Computed values

1. orthorhombic MnCuFr<sub>2</sub>S<sub>4</sub> (Fddd, no. 70): r2SCAN+rVV10 average electron effective mass 1.10 m₀
2. orthorhombic NaKGeO<sub>3</sub>(010) slab (Pna2<sub>1</sub>, no. 33), K termination above O, from the bulk band edges: HSE06 hybrid DFT surface electron affinity -0.41 eV
3. monoclinic Ca<sub>2</sub>SiS<sub>4</sub> (calcium thiosilicate) (P2<sub>1</sub>/m, no. 11): vdW-DF-C09 direction-averaged hole mass m<sub>h</sub> (harmonic mean) 0.766 m₀
4. La4RuPd (C2/c): r2SCAN meta-GGA DOS at E<sub>F</sub> 1.07 per eV per atom
5. orthorhombic Al<sub>6</sub>NiFe<sub>5</sub> (Cmmm, no. 65): r2SCAN meta-GGA C<sub>44</sub> 106 GPa, C<sub>55</sub> 113 GPa, C<sub>66</sub> 103 GPa
6. monoclinic Ga<sub>3</sub>In<sub>3</sub>Sb<sub>2</sub>P<sub>4</sub> (Cm, no. 8), +0.8% biaxial strain in the (001) plane: DFT (PBEsol) lowest optical-branch frequency at the BZ center (negative for an imaginary mode) 30.94 cm^-1
7. monoclinic In<sub>7</sub>As<sub>3</sub>Sb<sub>4</sub> (Cm, no. 8), point defect In<sub>As</sub><sup>0</sup> (site 2 of 3), 42-atom cell: HSE06 hybrid DFT calculated gap between the highest occupied and lowest unoccupied levels 0.000 eV
8. triclinic C<sub>10</sub>H<sub>8</sub>N<sub>2</sub>O<sub>4</sub>S (P-1, no. 2): r2SCAN + SOC valence-band spin splitting 0.00 meV, valence-band spin-splitting coefficient α 0.00 eV Å, magnitude of the conduction-band spin splitting 0.00 meV, linear spin-splitting coefficient of the conduction band 0.00 eV Å
9. spinel CdCr2O4 (Fd-3m): r2SCAN+U net spin moment 0.86 μB/atom
10. orthorhombic RuGd<sub>3</sub>O<sub>7</sub> (Cmc2<sub>1</sub>, no. 36), at 300 K: r2SCAN meta-GGA median speed of the phonons responsible for heat conduction along the easiest heat-flow direction 2.6 km/s, median lifetime of heat-carrying phonons along the direction of highest thermal conductivity 4.2 ps
11. triclinic C<sub>36</sub>H<sub>36</sub>N<sub>2</sub>Si<sub>2</sub> (P-1, no. 2): r2SCAN+rVV10 effective hole mass along a direction 3 degrees from the crystallographic b axis 35 m₀
12. monoclinic MgCu<sub>2</sub>Cl<sub>4</sub> (C2, no. 5): GFN1-xTB (tight binding) calculated energy band gap 2.00 eV
13. monoclinic OsMo<sub>2</sub>Ta<sub>6</sub> (C2/m, no. 12): r2SCAN meta-GGA DOS at E<sub>F</sub> with SOC 0.46 per eV per atom
14. trigonal PdCs<sub>2</sub>C<sub>2</sub> (P-3m1, no. 164): HSE06 hybrid DFT calculated direct band gap 2.60 eV, calculated E<sub>gap</sub> with SO coupling 2.49 eV
15. Ag3NbSe2S2 (Cmm2): r2SCAN+rVV10 and r2SCAN valence-band Fröhlich constant 0.235, E<sub>bind</sub> of the hole polaron 7.5 meV, hole-polaron mass m<sub>pol</sub> 0.73 m₀, ⟨ħω_LO⟩ 32 meV
16. orthorhombic Mn<sub>2</sub>LaSiN (Cmcm, no. 63), -1.5% uniaxial strain along [100]: HSE06 hybrid DFT highest spin moment of any atom 3.903 Bohr magnetons
17. monoclinic Pd<sub>2</sub>As<sub>2</sub>O<sub>7</sub> (C2/c, no. 15): r2SCAN meta-GGA energy above the ground-state hull 52 meV per atom, atomization energy per atom 4.02 eV atom⁻¹, ρ 5.30 g/cm3
18. monoclinic Ga<sub>2</sub>Se<sub>2</sub>S (Cc, no. 9): r2SCAN meta-GGA max. thickness-shear k² 1.0 %, maximum effective transverse piezoelectric coefficient e<sub>31</sub>,f 0.21 C m⁻², maximum piezoelectric energy-harvesting figure of merit (FOM) 0.41 GPa
19. tetragonal Eu<sub>2</sub>BrClF<sub>2</sub> (P4mm, no. 99): r2SCAN meta-GGA average electron effective mass 0.63 m₀
20. Y3MnAl3Ge2 (P-62m): TM calculated energy band gap 0.00 eV
21. Cs2KCrBr6 (Fm-3m), neutral F interstitial, 30-atom cell: DFT (PBEsol) largest host-atom relaxation distance 2.624 Å
22. tetragonal BiPd<sub>6</sub>Sb (P4/mmm, no. 123): r2SCAN meta-GGA DOS at E<sub>F</sub> 0.88 per eV per atom
23. monoclinic TaLiAs<sub>2</sub>O<sub>6</sub> (C2, no. 5): r2SCAN meta-GGA r²SCAN bandgap excluding SOC 4.19 eV
24. monoclinic TcBa<sub>2</sub>H<sub>7</sub> (Cm, no. 8): DFT (PBEsol) calculated energy band gap 1.44 eV